r2SCAN+rVV10 run on trigonal Pt₂SbTe₃ in P-3m1 finished: atomic volume = 24.4 Å3/atom
HSE06 hybrid DFT run on KAgBr4 in C2/c finished: calculated Eg^dir = 1.40 eV, calculated electronic band gap Eg with SOC included = 1.35 eV
r2SCAN meta-GGA run on orthorhombic Ni₂Rh₃Pt₃ in Pmmm finished: calculated electronic band gap Eg with SOC included = 0.00 eV
r2SCAN+U shifted to the HSE06 gap run on monoclinic CaCrO(AsO₄) in C2/c finished: static index of refraction (electronic only) = 1.90, ion-clamped dielectric constant = 3.60, refractive index at 589 nm = 1.94, Δn(λ → ∞) = 0.145, birefringence at 589 nm = 0.159, Abbe coefficient = 32